DFT results

formula & symmetry & method & result \\
\hline
MnSnF6 & R-3, rhombohedral & r2SCAN+U+rVV10 & cell volume V (hexagonal axes, Z = 3) 325.2 Å³ \\
RuP4 (ruthenium tetraphosphide) & C222_1, orthorhombic & r2SCAN+rVV10 & unit cell volume (20 atoms) 308.7 Å³ \\
PSO2F5 & P1, triclinic & r2SCAN+D4 & conventional cell volume (Z = 1) 130.5 Å³; volume per atom 14.50 Å³ \\
Zr2Si (dizirconium silicide) & I4/mcm, tetragonal & r2SCAN & unit cell volume (12 atoms) 232.9 Å³ \\
Cd3ZnS2Se2 & R3m, rhombohedral & PET-OMat-S (machine-learned potential) & conventional cell volume (hexagonal axes) 634.1 Å³; number of atoms in the cell 24; volume per atom 26.42 Å³ \\
ScGa3O6 & Cm, monoclinic & GFN1-xTB (tight binding) & unit cell volume (Z = 2) 206.7 Å³; volume per atom 10.33 Å³ \\
LiPd2Sb & Fm-3m & mBEEF & cell volume V 246.0 Å³; number of atoms in the cell 16; volume per atom 15.38 Å³ \\
Rh3B & Cmcm, orthorhombic & r2SCAN & unit cell volume (Z = 4) 191.7 Å³ \\